CrB-type NiB / PET-MAD-S 1.6 (machine-learned potential) / cell volume (Z = 4): 63.06 Å³
Co<sub>2</sub>N (#60) / LDA / cell volume (Z = 4): 102.8 Å³
CuFeS<sub>2</sub> (#1) / r²SCAN / cell volume: 360.8 Å³ / number of atoms in the cell: 20
DyScSb<sub>2</sub> (#166) / r²SCAN / cell volume (hexagonal axes, Z = 3): 330.1 Å³
AcBr3 (P63/m) / r2SCAN+rVV10 / cell volume: 266.2 Å³ / number of formula units Z: 2
PbV<sub>4</sub>O<sub>9</sub> (#85) / r2SCAN+U / cell volume (28 atoms): 368.5 Å³
C<sub>14</sub>H<sub>11</sub>Cl<sub>2</sub>NO (#2) / r2SCAN+rVV10 / cell volume: 600.3 Å³ / number of atoms in the cell: 58 / volume per atom: 10.35 Å³
ordered Ba<sub>0.5</sub>Sr<sub>0.5</sub>ZrO<sub>3</sub> (#38) / SevenNet-0+D3(BJ) (machine-learned potential) / cell volume: 297.4 Å³ / number of atoms in the cell: 20
BaSe<sub>3</sub> (#113) / r2SCAN+rVV10 / cell volume (8 atoms): 225.4 Å³
Mg<sub>4</sub>IrAgSn<sub>2</sub> (#187) / MS-PBEl / cell volume: 162.0 Å³ / number of formula units Z: 1
NbS<sub>2</sub> (#12) / HSE06+D3(BJ) / cell volume (Z = 2): 106.5 Å³
Nb<sub>6</sub>InSn (#200) / r²SCAN / cell volume: 149.3 Å³ / number of formula units Z: 1 / volume per atom: 18.66 Å³